Computed values

compound & space group & theory & distance to the convex hull [meV per atom] & cohesion energy [eV per atom] & crystallographic density D$_x$ [g/cm3] \\
\hline
monoclinic Y$_3$ScS$_6$ (yttrium scandium sulfide) & P2$_1$/m & r²SCAN & 12 & 5.76 & 3.77 \\